Calculated properties

Formula	Space group	Functional	Result
C₁₅H₉NO₃	P2₁	r2SCAN+rVV10 shifted to the HSE06 gap	principal refractive index at 589 nm (axis close to the bc-plane normal) 1.64; refractive index at 589 nm for light polarized along b 2.08; principal refractive index at 589 nm (axis inclined 5° to c) 2.41
BaBi₂SnS₆	R3	r2SCAN shifted to the HSE06 gap + SOC	RI at 589 nm (polarization ⊥ c) 3.65; RI at 589 nm (along c) 3.91
Rb3Tm2BiTe6	C2/m	r2SCAN+rVV10 shifted to the HSE06 gap	RI (λ = 589 nm, ⊥ ab plane) 2.78; refractive index at 589 nm for light polarized along b 3.14; index of refraction for a-polarized light (589 nm) 3.14
TaS₂BrCl	P1̄	r2SCAN+rVV10 shifted to the HSE06 gap	RI at 589 nm (close to the ab-plane normal) 2.38; principal refractive index at 589 nm (16° from b) 2.52; index of refraction at 43° to the a-axis for a wavelength of 589 nm 2.63
Cs₂NpNb₃O₁₂	R3̄m	r2SCAN shifted to the HSE06 gap + SOC	RI at 589 nm (polarization ⊥ c) 2.26; RI at 589 nm (along c) 2.21
In₆MoO₁₂	R3̄	r2SCAN shifted to the HSE06 gap	RI at 589 nm (polarization ⊥ c) 2.34; RI at 589 nm (along c) 2.26
Cs₂PtBr₂Cl₂	Pmm2	r2SCAN+rVV10 shifted to the HSE06 gap	index of refraction for a-polarized light (589 nm) 1.66; refractive index at 589 nm for light polarized along b 1.83; RI at 589 nm (along c) 1.82
C₈H₈Cl₂N₄Pd	P1̄	r2SCAN+rVV10 shifted to the HSE06 gap	index of refraction at 45° to the a-axis for a wavelength of 589 nm 1.75; principal refractive index at 589 nm (axis inclined 21° to c) 1.96; index of refraction at 589 nm for polarization perpendicular to the ac-plane 2.05
SrCuO₂(O₂)	P1̄	r2SCAN shifted to the HSE06 gap	principal refractive index at 589 nm (axis inclined 44° to c) 2.15; n(589 nm, E nearly ⊥ ac) 2.31; index of refraction at 42° to the a-axis for a wavelength of 589 nm 2.85
Na₃RuH₇	P4₂/mnm	r2SCAN shifted to the HSE06 gap	RI at 589 nm (polarization ⊥ c) 1.84; RI at 589 nm (along c) 1.85
ZnSbBO5	C2/c	r2SCAN shifted to the HSE06 gap	principal refractive index at 589 nm (axis inclined 14° to c) 1.84; index of refraction at 41° to the a-axis for a wavelength of 589 nm 1.88; refractive index at 589 nm for light polarized along b 1.90
TlMnVF6	C2	r2SCAN+U shifted to the HSE06 gap	principal refractive index at 589 nm (axis inclined 31° to c) 1.55; index of refraction at 32° to the a-axis for a wavelength of 589 nm 1.57; refractive index at 589 nm for light polarized along b 1.57